## rhombohedral LaGaO3 (space group R-3c), H interstitial defect, defect formation energy minimized over growth conditions
r2SCAN with HSE06 band edges results
formation energy in the +1 charge state with the Fermi level at the valence band maximum: -1.17 eV
formation energy in the -1 charge state with the Fermi level at the valence band maximum: 7.01 eV

## IrSiS (space group P2_1/c), O at the S position, defect formation energy minimized over growth conditions
r2SCAN with HSE06 band edges results
remark: further charges may be stable
formation energy in the 0 charge state with the Fermi level at the valence band maximum: 2.84 eV
formation energy in the -2 charge state with the Fermi level at the valence band maximum: 6.59 eV

## AgZn2AlTe4 (space group I-42m), Zn vacancy, in the growth that favours it most
r2SCAN+rVV10 with HSE06 band edges results
formation energy in the +2 charge state with the Fermi level at the valence band maximum: 2.51 eV
formation energy in the 0 charge state with the Fermi level at the valence band maximum: 1.77 eV
formation energy in the -1 charge state with the Fermi level at the valence band maximum: 1.88 eV
formation energy in the -2 charge state with the Fermi level at the valence band maximum: 2.31 eV

## As2O5 (space group P41212), interstitial Cu, in equilibrium with the phases into which the crystal would decompose
r2SCAN with HSE06 band edges results
remark: further charges may be stable
formation energy in the +2 charge state with the Fermi level at the valence band maximum: -2.72 eV
formation energy in the +1 charge state with the Fermi level at the valence band maximum: -1.16 eV

## HgCd2S3 (mercury cadmium sulfide) (space group Cmc2_1), interstitial Cd, defect formation energy minimized over growth conditions
r2SCAN+rVV10 with HSE06 band edges results
remark: further charges may be stable
formation energy in the +2 charge state with the Fermi level at the valence band maximum: -0.59 eV
formation energy in the 0 charge state with the Fermi level at the valence band maximum: 2.02 eV

## zinc-blende GaAs (space group F-43m), K on Ga's site, in the growth that favours it most
r2SCAN with HSE06 band edges results
remark: further charges may be stable
formation energy in the 0 charge state with the Fermi level at the valence band maximum: 3.82 eV
formation energy in the -1 charge state with the Fermi level at the valence band maximum: 4.36 eV
formation energy in the -2 charge state with the Fermi level at the valence band maximum: 5.14 eV

## AgInGeTe4 (space group I-4), Te vacancy, in the growth that favours it most
r2SCAN+rVV10 with HSE06 band edges results
formation energy in the +2 charge state with the Fermi level at the valence band maximum: 1.42 eV
formation energy in the +1 charge state with the Fermi level at the valence band maximum: 1.88 eV
formation energy in the 0 charge state with the Fermi level at the valence band maximum: 1.57 eV
formation energy in the -1 charge state with the Fermi level at the valence band maximum: 2.36 eV
formation energy in the -2 charge state with the Fermi level at the valence band maximum: 3.26 eV

## sillenite-type Bi12SiO20, Cl at the O position, growth environment most conducive to this defect, lattice site 8c (0.2, 0.2, 0.2)
r2SCAN with HSE06 band edges results
remark: further charges may be stable
formation energy in the +1 charge state with the Fermi level at the valence band maximum: -0.68 eV

## K2MgH4 (potassium magnesium hydride) (space group I4/mmm), Li at the Mg position, reservoirs: phases into which the host would decompose
r2SCAN with HSE06 band edges results
remark: further charges may be stable
formation energy in the +1 charge state with the Fermi level at the valence band maximum: -0.14 eV
formation energy in the -1 charge state with the Fermi level at the valence band maximum: 3.63 eV

## Sc2TeSe2 (space group Immm), N at the Te position, defect formation energy minimized over growth conditions
r2SCAN+rVV10 with HSE06 band edges results
formation energy in the 0 charge state with the Fermi level at the valence band maximum: 3.01 eV
formation energy in the -1 charge state with the Fermi level at the valence band maximum: 3.02 eV

## Ba2TiS4 (barium titanium sulfide) (space group P2_1/m), F at the S position, Wyckoff position 4f (-0.01, 0.01, 0.72), growth conditions most favorable for the defect
r2SCAN+rVV10 with HSE06 band edges results
remark: further charges may be stable
formation energy in the +1 charge state with the Fermi level at the valence band maximum: -0.76 eV
formation energy in the 0 charge state with the Fermi level at the valence band maximum: 1.49 eV

## K3NbSe4 (space group Pnma), Mo on Nb's site, in the growth that favours it most
r2SCAN+rVV10 with HSE06 band edges results
formation energy in the +1 charge state with the Fermi level at the valence band maximum: -1.36 eV
formation energy in the 0 charge state with the Fermi level at the valence band maximum: -0.06 eV
formation energy in the -1 charge state with the Fermi level at the valence band maximum: 2.02 eV

## Cu2HgO4 (space group I41/a), O vacancy, in equilibrium with the phases into which the crystal would decompose
r2SCAN with HSE06 band edges results
remark: further charges may be stable
formation energy in the +2 charge state with the Fermi level at the valence band maximum: -0.17 eV
formation energy in the +1 charge state with the Fermi level at the valence band maximum: 0.34 eV
formation energy in the 0 charge state with the Fermi level at the valence band maximum: 1.79 eV

## Sr4SbAsO (space group I4mm), C at the As position, defect formation energy minimized over growth conditions
r2SCAN+rVV10 with HSE06 band edges results
formation energy in the +2 charge state with the Fermi level at the valence band maximum: 2.35 eV
formation energy in the +1 charge state with the Fermi level at the valence band maximum: 2.37 eV
formation energy in the 0 charge state with the Fermi level at the valence band maximum: 2.79 eV
formation energy in the -1 charge state with the Fermi level at the valence band maximum: 3.73 eV

## double perovskite Sr2SmSbO6, N at the O position, 4e (0.27, 0.69, 0.04), under optimal growth conditions for forming this defect
r2SCAN with HSE06 band edges results
formation energy in the +3 charge state with the Fermi level at the valence band maximum: -0.17 eV
formation energy in the +2 charge state with the Fermi level at the valence band maximum: 0.29 eV
formation energy in the +1 charge state with the Fermi level at the valence band maximum: 1.68 eV
formation energy in the 0 charge state with the Fermi level at the valence band maximum: 3.17 eV
formation energy in the -1 charge state with the Fermi level at the valence band maximum: 5.64 eV

## orpiment (As2S3), S monovacancy, 4e (0.39, 0.62, 0.9), under optimal growth conditions for forming this defect
r2SCAN+rVV10 with HSE06 band edges results
remark: further charges may be stable
formation energy in the +2 charge state with the Fermi level at the valence band maximum: -0.19 eV
formation energy in the +1 charge state with the Fermi level at the valence band maximum: 0.59 eV
formation energy in the 0 charge state with the Fermi level at the valence band maximum: 0.72 eV
formation energy in the -1 charge state with the Fermi level at the valence band maximum: 3.04 eV
formation energy in the -2 charge state with the Fermi level at the valence band maximum: 5.17 eV

## La2O2Se (space group P-3m1), La monovacancy, defect formation energy minimized over growth conditions
r2SCAN with HSE06 band edges results
formation energy in the +1 charge state with the Fermi level at the valence band maximum: 2.90 eV
formation energy in the 0 charge state with the Fermi level at the valence band maximum: 4.08 eV
formation energy in the -1 charge state with the Fermi level at the valence band maximum: 4.77 eV
formation energy in the -2 charge state with the Fermi level at the valence band maximum: 5.54 eV
formation energy in the -3 charge state with the Fermi level at the valence band maximum: 6.53 eV

## rock-salt CaS (space group Fm-3m), Ca vacancy, in the growth that favours it most
r2SCAN with HSE06 band edges results
formation energy in the -2 charge state with the Fermi level at the valence band maximum: 4.63 eV

## Li8N2Se (space group I4_1md), Se monovacancy, defect formation energy minimized over growth conditions
r2SCAN with HSE06 band edges results
remark: further charges may be stable
formation energy in the +2 charge state with the Fermi level at the valence band maximum: -2.01 eV
formation energy in the +1 charge state with the Fermi level at the valence band maximum: -1.03 eV
formation energy in the 0 charge state with the Fermi level at the valence band maximum: 0.60 eV

## ordered CdTe0.5Se0.5 (space group P-4m2), Te antisite on the Cd site, defect formation energy minimized over growth conditions
r2SCAN+rVV10 with HSE06 band edges results
remark: further charges may be stable
formation energy in the +2 charge state with the Fermi level at the valence band maximum: 0.85 eV
formation energy in the +1 charge state with the Fermi level at the valence band maximum: 0.99 eV
formation energy in the 0 charge state with the Fermi level at the valence band maximum: 1.49 eV

## antifluorite Na2Se (space group Fm-3m), Se monovacancy, defect formation energy minimized over growth conditions
r2SCAN+rVV10 with HSE06 band edges results
remark: further charges may be stable
formation energy in the +2 charge state with the Fermi level at the valence band maximum: -2.81 eV
formation energy in the +1 charge state with the Fermi level at the valence band maximum: -1.56 eV
formation energy in the 0 charge state with the Fermi level at the valence band maximum: 0.76 eV

## Sc4SeS5 (space group C2/m), Co on Sc's site, site 4i at 0.18 0 0.12, in the growth that favours it most
r2SCAN with HSE06 band edges results
formation energy in the +4 charge state with the Fermi level at the valence band maximum: 1.81 eV
formation energy in the +3 charge state with the Fermi level at the valence band maximum: 1.45 eV
formation energy in the +2 charge state with the Fermi level at the valence band maximum: 1.03 eV
formation energy in the +1 charge state with the Fermi level at the valence band maximum: 1.03 eV
formation energy in the 0 charge state with the Fermi level at the valence band maximum: 1.31 eV

## LiTa3O8 (lithium tantalum oxide) (space group C2/c), O monovacancy, 8f (0.15, 0.05, 0.06), growth conditions giving the lowest defect formation energy
r2SCAN with HSE06 band edges results
remark: further charges may be stable
formation energy in the +2 charge state with the Fermi level at the valence band maximum: -5.83 eV
formation energy in the +1 charge state with the Fermi level at the valence band maximum: -2.08 eV
formation energy in the 0 charge state with the Fermi level at the valence band maximum: 1.87 eV

## Cd2Sn2SbP3 (space group C2), C at the Sb position, defect formation energy minimized over growth conditions
r2SCAN+rVV10 with HSE06 band edges results
formation energy in the 0 charge state with the Fermi level at the valence band maximum: 3.20 eV
formation energy in the -1 charge state with the Fermi level at the valence band maximum: 3.22 eV